{"formula": "rhombohedral Hf₂V₃W", "sg": "R3̄m", "xc": "r2SCAN", "density of states at the Fermi energy including spin-orbit interaction [per eV per atom]": 1.39, "cohesive energy per atom with spin-orbit coupling (SOC) [eV atom⁻¹]": 5.63}